Mg3WN4 (Pmn21), Mg monovacancy, site 2a at 0 0.16 0 by r2SCAN with HSE06 band edges → emission width at 300 K (electron capture at charge -1) 0.45 eV
SiSe2 (I-42d), As atom occupying a Si lattice site by r2SCAN+rVV10 with HSE06 band edges (remark: further charges may be stable) → emission width at 300 K (electron capture at charge 0) 0.40 eV
LiAsF6 (R-3), S on F's site by r2SCAN with HSE06 band edges (remark: further charges may be stable) → emission width at 300 K (hole capture at charge -1) 0.74 eV
CaAl2O(BO3)2 (R-3c), Si on Al's site by r2SCAN with HSE06 band edges → emission width at 300 K (hole capture at charge 0) 1.17 eV